Calculated properties

AgMnBr₃ (C2/m); r²SCAN+U+rVV10; volume per atom: 26.5 Å3/atom
Sr₉Cu₂Zn₄O₁₄ (C2/m), Al replacing Zn, Wyckoff position 4i (0.39, 0, 0.8); hybrid DFT (HSE06); (+/−) defect level above the top of the valence band: 3.37 eV; (+/−) defect level below the bottom of the conduction band: 0.27 eV
CdZn2S3 (Cc); DFT (r2SCAN); n-type DOS effective mass: 0.19 m_0; 300 K effective density of conduction-band states NC: 2e+18 cm⁻³; energy separation between the two lowest conduction bands: 1.33 eV; effective mass of holes: 0.86 m_0; hole density-of-states effective mass: 2.0 m_0; effective valence band density of states (300 K): 7e+19 cm⁻³
Ag4SBr2 (P21/m); r²SCAN+rVV10; effective electron mass in the a direction: 0.33 m_0; electron effective mass along b: 0.43 m_0; me* (⊥ ab): 0.60 m_0
trigonal Se, +1.12% shear, axes [0001] and [11̄00]; DFT-LDA (remark: doubtful: it relaxed to a cell whose proportions differ from the given one's by over 8%); energy relative to the unstrained structure: 0.376 meV/atom; shear stress component: 0.569 GPa
BaSrMgAsP (Cmc2₁); r²SCAN+rVV10 shifted to the HSE06 gap; theoretical absorption threshold measured from the band-gap energy: 0.15 eV; threshold energy for direct absorption of 10 per micrometer: 2.30 eV; direct contribution to the absorption coefficient at 589 nm: 3.3 per μm; ideal solar cell efficiency η (thickness L = 0.5 μm, direct absorption): 23.7 %
PrNdN2 (R-3m); DFT (r2SCAN); E(VB) − E(VB−1): 0.00 eV
CoSnSi₂ (P3̄); DFT (r2SCAN); theoretical bandgap energy: 0.00 eV
BaSi₇N₁₀ (Pc), conduction-band electrons; r²SCAN with spin–orbit coupling; thermopower at 900 K for a doping level of 1e+18 cm⁻³: -610 μV K⁻¹; thermopower at 900 K for a doping level of 1e+19 cm⁻³: -412 μV K⁻¹; thermopower at 900 K for a doping level of 1e+20 cm⁻³: -219 μV K⁻¹; thermopower at 900 K for a doping level of 1e+21 cm⁻³: -69 μV K⁻¹
Cs₂VSeS₂ (C2/m); r²SCAN+rVV10; principal component of the electric field gradient at the vanadium site: 6.16 ×10²¹ V/m²; EFG asymmetry parameter η at the V site: 0.56; V NQCC (absolute value): 7.75 MHz; highest V NQR frequency: 1.61 MHz; principal component of the electric field gradient at the selenium site: -3.56 ×10²¹ V/m²; EFG asymmetry parameter η at the Se site: 0.49
Nb₅Fe (P4/mmm), (001) in-plane biaxial strain of +0.8%; PBEsol+SOC; magnetic moment per atom: 0.09 Bohr magnetons per atom
Al₂InP₃ (P6₃22), (101̄0) in-plane biaxial strain of -1.2%; hybrid DFT (HSE06); theoretical bandgap energy: 0.00 eV
P63/mmc Ta4AlC3(0001) on C2/m Ta2Te3(20-1); r²SCAN+rVV10; interfacial work of separation: 1.62 J/m²; shortest interfacial contact distance: 2.68 Å; ΔΦ (Ta₄AlC₃ relative to Ta₂Te₃): 0.09 eV
ordered Ba₀.₅Ca₀.₅BiO₂I (Amm2), (001) in-plane biaxial strain of +3%; HSEsol; theoretical Eg^dir: 3.897 eV
alpha-SnO, K–vacancy complex (K_Sn–V_O); hybrid DFT (HSE06); pairing energy (EF at the VBM, > 0 is attractive): 0.73 eV; pairing energy (EF at midgap, > 0 is attractive): 0.67 eV; pairing energy (neutral defects, > 0 is attractive): 0.67 eV
Nb₁₁W₅ (Pm3̄m); DFT (r2SCAN); magnetic moment per atom: 0.00 Bohr magnetons per atom
C₁₀H₁₀Cl₄MnN₂ (C2/c); hybrid DFT (HSE06); theoretical minimum direct band gap: 1.96 eV
ErMn₂O₅(010) surface (Pbam), Mn termination above O, from the bulk band edges; r²SCAN+U (remark: 4f levels left out); surface electron affinity: 3.84 eV
Ni2GeO4 (Fd-3m), neutral O vacancy, O-rich; r²SCAN+U; ΔM_net: 0.0 μB
HfTiFe₃Sb₂ (R3m); revTPSS; volume per atom: 15.2 Å3/atom
BiRhS (P213); DFT (r2SCAN); elastic stiffness constant C11: 232 GPa; elastic stiffness constant C12: 63.0 GPa; elastic stiffness constant C44: 57.8 GPa
Pb₃GeO₅ (P2₁), vanadium replacing Ge, under the most favorable growth conditions for the defect; r²SCAN with HSE06 band edges (remark: further charges may be stable); defect formation energy at the valence band maximum (q = +1): -1.98 eV; defect formation energy at the valence band maximum (q = 0): 0.40 eV; defect formation energy at the valence band maximum (q = -1): 3.98 eV
NaFe₂Cl₆ (C2); r²SCAN+U+rVV10; largest sphere-integrated spin magnetisation: 3.88 μB; average spin splitting in the highest 1 eV of occupied states: 0.008 eV; avg. spin splitting (CBM to CBM + 1 eV): 0.004 eV; energy of the most stable non-altermagnetic spin configuration with respect to the most stable altermagnetic one: 0.3 meV per magnetic atom
Ba₂Pt₃ZnGa₄ (P4̄m2); DFT (r2SCAN); ratio of absorption cross-section to particle volume for a small sphere suspended in water at wavelengths of 400 to 700 nm: 24 μm²/μm³; ratio of absorption cross-section to particle volume for a small sphere suspended in water at wavelengths of 700 to 1350 nm: 5.4 μm²/μm³